Computed values

Sc2Hf3Co2 (C2/m) / r2SCAN / unit cell volume: 269.8 Å³ / number of atoms in the cell: 14
Sr2WN3 (C2/c) / r2SCAN / unit-cell volume (Z = 8): 794.9 Å³
MgGeP2O8 (C2/m) / PBEsol / volume of the conventional unit cell: 252.6 Å³ / number of formula units Z: 2 / volume per atom: 10.53 Å³
aluminium tantalate (Cmmm) / r2SCAN / unit cell volume (Z = 2): 123.8 Å³
stannic oxide (P6222) / PBEsol / unit cell volume: 202.9 Å³ / number of formula units Z: 3 / volume per atom: 22.54 Å³
Sr2NBr (R-3m) / CHGNet 0.3.0 (machine-learned potential) / unit cell volume (hexagonal axes, 12 atoms): 300.2 Å³ / volume per atom: 25.02 Å³
Fe13CoIr2 (P4/mmm) / r2SCAN+rVV10 / unit-cell volume (Z = 1): 192.0 Å³ / volume per atom: 12.00 Å³
HfGeSi4N8 (I-4) / PBEsol / cell volume (28 atoms): 299.2 Å³
WCo5PtAl (Amm2) / MACE-MPA-0 (machine-learned potential) / volume of the conventional unit cell (16 atoms): 195.4 Å³
LaMg2MnGaP4 (Cm) / r2SCAN+rVV10 / cell volume: 3015 Å³ / number of formula units Z: 16
CaAg2GaAl (Imm2) / r2SCAN / unit cell volume (Z = 2): 207.0 Å³
KTlTi2S4 (R-3m) / r2SCAN / cell volume V (hexagonal axes, Z = 3): 508.6 Å³ / volume per atom: 21.19 Å³
Co2AgSn4 (R-3m) / r2SCAN / unit cell volume (hexagonal axes): 410.3 Å³ / number of formula units Z: 3
Ga2ScAlO6 (P1) / SevenNet-0 (machine-learned potential) / unit-cell volume: 223.3 Å³ / number of atoms in the cell: 20
ordered Mg0.5Zn0.5KF3 (Fm-3m) / vdW-DF3-opt1 / cell volume: 516.0 Å³ / number of atoms in the cell: 40
CsRb2LaI6 (R3) / r2SCAN / cell volume V (hexagonal axes, Z = 3): 1700 Å³
Mn2VO5 (Pnma) / r2SCAN+U / cell volume: 393.6 Å³ / number of atoms in the cell: 32
Sc3Ga (Pm-3m) / rMS-RPBEl / unit cell volume (Z = 1): 86.62 Å³
NaGeCl3 (R3c) / r2SCAN / conventional cell volume (hexagonal axes, Z = 6): 796.2 Å³
brownmillerite Ca2MnFeO5 / r2SCAN+U / cell volume V (Z = 4): 442.4 Å³
MgNbN2 (R-3m) / r2SCAN / volume of the unit cell (hexagonal axes, 12 atoms): 125.1 Å³
NaSnAs (P63mc) / r2SCAN+rVV10 / unit cell volume (Z = 2): 160.7 Å³
Gd(NO3)(OH)2 (P21) / AM05 / unit cell volume (Z = 2): 184.1 Å³
W5B21 (P63/m) / vdW-DF2 / volume of the conventional unit cell: 460.7 Å³ / number of atoms in the cell: 52 / volume per atom: 8.860 Å³
RuAs3 (P-1) / r2SCAN / conventional cell volume: 293.0 Å³ / number of atoms in the cell: 16 / volume per atom: 18.31 Å³
Cs2Li2Al3Cl13 (P1) / r2SCAN+rVV10 / unit cell volume: 525.8 Å³ / number of formula units Z: 1
barium platinate (C2/m) / PBEsol / cell volume: 301.5 Å³ / number of formula units Z: 4
SrTi2V2O9 (P1) / PBE+U / unit cell volume: 348.9 Å³ / number of atoms in the cell: 28 / volume per atom: 12.46 Å³
cadmium germanium nitride (Pna21) / r2SCAN+rVV10 / volume of the unit cell: 208.2 Å³ / number of atoms in the cell: 16
Ti2RuRhCo2Al2 (P-4m2) / PBEsol / unit-cell volume (8 atoms): 102.8 Å³
Pt2PdGa (Fmmm) / PBEsol / cell volume: 467.8 Å³ / number of atoms in the cell: 32 / volume per atom: 14.62 Å³
ordered AlAs0.5Sb0.5 (P-4m2) / PET-MAD-S 1.6 (machine-learned potential) / volume of the unit cell (4 atoms): 104.5 Å³